compound; space group; theory; remark; result
SrAuF4; I4/mcm; r²SCAN; -; total spin moment 0.00 μB/formula unit
Cs2CrCl4F2; C2/m; r2SCAN+U+rVV10; -; net moment per formula unit 2.00 μB
Mg2GdAg; I4/mmm; LDA+U; -; magnetic moment per formula unit 0.00 μB
HfTa3Te6; Cm; r2SCAN+rVV10; the magnetic order is undecided; magnetic moment 0.00 μB/formula unit
HgThSe4; P-1; r2SCAN+rVV10; -; magnetic moment per formula unit 0.00 μB
NaCl-type chromium(II) telluride; -; GGA-PBE; -; net moment 4.00 μB/formula unit
KMgAlP2; C2/m; LAK; -; total magnetization 0.00 μB per formula unit
MnV5O12; Pm; r2SCAN+U; -; net magnetic moment 8.00 μB per formula unit
Rb2NaWF6; Fm-3m; r2SCAN+U; -; magnetic moment 3.0 μB/formula unit
Pd6Au2Al; C2/m; r²SCAN; -; total spin moment per formula unit 0.00 μB
Ti2GaGeC; P21/m; r²SCAN; -; total spin moment 0.00 μB per formula unit
LiNiPO4; Cmcm; r2SCAN+U; -; net moment per formula unit 0.00 μB
GdAcUO6; P2_1/m; r²SCAN; -; total magnetization 0.00 μB per formula unit
Co4Pt5; I4/mmm; r²SCAN; -; total spin moment per formula unit 10.05 μB
β-iron monoboride; -; WC; -; total spin moment 1.17 μB/formula unit
Ba2NiO2F2; I4/mmm; r2SCAN+SOC; another spin order may be lower; net magnetic moment 1.18 μB/formula unit